triclinic Ga$_3$NiS$_6$ in P1; r2SCAN; cell volume V 214.0 Å³; number of atoms in the cell 10
monoclinic SnAg$_2$Se$_3$ in Cc; r²SCAN+rVV10; volume of the unit cell (Z = 4) 619.9 Å³
rhombohedral CaPdF$_6$ in R$\bar{3}$; LDA; unit cell volume (hexagonal axes, Z = 3) 312.0 Å³; volume per atom 13.00 Å³
trigonal MoW$_2$TaP$_4$ in P3m1; optB86b-vdW; unit-cell volume (8 atoms) 118.5 Å³
tetragonal AuFrCl$_3$ in I4/mmm; r²SCAN+rVV10; cell volume 594.4 Å³; number of atoms in the cell 20
zinc-blende BeSe in F-43m; r2SCAN; unit cell volume 137.6 Å³; number of atoms in the cell 8
FeAl in P6/mmm; r2SCAN; unit cell volume 89.46 Å³; number of atoms in the cell 6
zinc-blende gallium mononitride in F$\bar{4}$3m; r2SCAN; volume of the conventional unit cell (Z = 4) 91.48 Å³
hexagonal CoFeSi in P6$_3$/mmc; r2SCAN (remark: doubtful); volume of the conventional unit cell (6 atoms) 66.63 Å³
L12 Rh$_3$Zr; PBEsol; unit-cell volume 59.52 Å³; number of formula units Z 1; volume per atom 14.88 Å³
Sr3ZnAl3Si2 in P-62m; PBEsol+D3(BJ); cell volume 194.4 Å³; number of formula units Z 1
tetragonal SnMgP$_2$ in I$\bar{4}$2d; PET-OMAD-S (machine-learned potential); unit cell volume 397.1 Å³; number of atoms in the cell 16
tetragonal Ni$_2$CaGe$_2$ in I4/mmm; r2SCAN; conventional cell volume 163.5 Å³; number of formula units Z 2
monoclinic Ni$_2$Lu$_3$ in C2/m; r2SCAN; cell volume V 411.2 Å³; number of formula units Z 4
tetragonal AlNi$_2$Y in P4/mmm; r2SCAN; unit cell volume (4 atoms) 60.73 Å³
h-MgO in P63/mmc; PBE; conventional cell volume 45.52 Å³; number of atoms in the cell 4; volume per atom 11.38 Å³
triclinic Be$_7$ZnCu$_{15}$RbGe$_8$Te$_{32}$ in P1; HSEsol; unit cell volume (64 atoms) 1653 Å³
tetragonal Al$_2$HgTe$_4$ in I$\bar{4}$2m; HSEsol; unit-cell volume 437.4 Å³; number of formula units Z 2
trigonal La$_2$CaC in P$\bar{3}$m1; r2SCAN; unit cell volume (4 atoms) 127.3 Å³
trigonal Au$_7$PdCu in P$\bar{3}$1m; r2SCAN; cell volume 300.4 Å³; number of formula units Z 2
rock-salt HfN in Fm-3m; LDA; cell volume 89.15 Å³; number of formula units Z 4
monoclinic Sc$_7$Mn$_2$S$_{10}$ in C2/m; r2SCAN; unit cell volume 699.6 Å³; number of atoms in the cell 38
Fe4Co3Pd in Cmmm; EAM (force field); cell volume V 188.2 Å³; number of formula units Z 2; volume per atom 11.76 Å³
rhombohedral Zn$_2$CdMg$_2$S$_5$ in R3m; PBEsol; cell volume (hexagonal axes) 648.8 Å³; number of formula units Z 3; volume per atom 21.63 Å³